Calculated properties

At the r2SCAN level, Mg4RhCu3 in P4/mmm shows a unit cell volume of 120.2 Å³ and a number of atoms in the cell of 8.
According to PET-OMat-S (machine-learned potential), ReFe3 in P6_3/mmc has a unit-cell volume (8 atoms) of 91.63 Å³ and a volume per atom of 11.45 Å³.
At the optB88-vdW level, Ga5As4Sb in I-4m2 shows a volume of the conventional unit cell of 508.4 Å³ and a number of atoms in the cell of 20.
According to r²SCAN+D3(BJ)-ATM+SOC, Pt2CdAl in P4/mmm has a unit cell volume of 61.96 Å³ and a number of atoms in the cell of 4.
According to r²SCAN+rVV10, NbMo4B2As in I4/mcm has a volume of the conventional unit cell (32 atoms) of 416.6 Å³.
At the r2SCAN level, TaMo8 in I4/mmm shows a unit cell volume of 285.6 Å³ and a number of formula units Z of 2.
At the optB88-vdW level, Na3VB6O13 in P2_12_12_1 shows a volume of the unit cell (92 atoms) of 976.1 Å³ and a volume per atom of 10.61 Å³.
At the PBE level, Ba2NiSn3 in Pmmn shows a unit cell volume (Z = 2) of 373.8 Å³ and a volume per atom of 31.15 Å³.
According to BLYP, MgLaZn2Ge2 in P-3m1 has a unit-cell volume (6 atoms) of 129.6 Å³ and a volume per atom of 21.60 Å³.
According to PBEsol, SiSn in P4_122 has a volume of the conventional unit cell of 213.1 Å³, a number of atoms in the cell of 8 and a volume per atom of 26.64 Å³.
According to r2SCAN, Zr3TiN2 in Amm2 has a volume of the unit cell (12 atoms) of 181.9 Å³.
According to r2SCAN, LiHgAsO4 in I-4 has a volume of the conventional unit cell of 205.7 Å³ and a number of atoms in the cell of 14.
At the PBEsol level, Fe13Co3 in P4/mmm shows a volume of the unit cell of 175.5 Å³ and a number of formula units Z of 1.
At the LDA level, 3R-tungsten diselenide shows a unit cell volume (hexagonal axes, Z = 3) of 175.8 Å³ and a volume per atom of 19.54 Å³.
According to rev-vdW-DF2, LaZrN2 in R-3m has a unit cell volume (hexagonal axes) of 176.0 Å³ and a number of atoms in the cell of 12.
According to r²SCAN+D3(BJ), MgV2O5 in Cmcm has a conventional cell volume (32 atoms) of 399.1 Å³.